Q: What does r2SCAN+rVV10 give for cubic TaRu₃C (tantalum ruthenium carbide) (space group #221)?
A: The net magnetic moment is 0.0 μB per atom.

Q: What does r²SCAN give for tetragonal SmAg₂Ge₂ (samarium silver germanide) (space group #139)?
A: The net magnetic moment is 1.1 μB per atom.

Task: estimate the r²SCAN result for hexagonal Y-Ga-Sn compound Y₆GaSn₂ (space group #189).
Answer: net magnetic moment 0.6 μB per atom

Q: What does GGA-PBEsol give for orthorhombic Ba-Hf-Al compound BaHfAl (space group #63)?
A: The net magnetic moment is 0.0 μB per atom.

Task: estimate the r2SCAN+U+rVV10 result for cubic MgMo₂O₄ (magnesium molybdenum oxide) (space group #227).
Answer: net magnetic moment 0.0 μB per atom

Q: What does r2SCAN+U+rVV10 give for InCrF4 (space group C2/m)?
A: The net magnetic moment is 0.5 μB per atom.

Task: estimate the r2SCAN+rVV10 result for triclinic K₂PuCl₆ (potassium plutonium chloride) (space group #2).
Answer: net magnetic moment 0.4 μB per atom

Task: estimate the r2SCAN+rVV10 result for Cs2SCl6 (space group Fm-3m).
Answer: net magnetic moment 0.0 μB per atom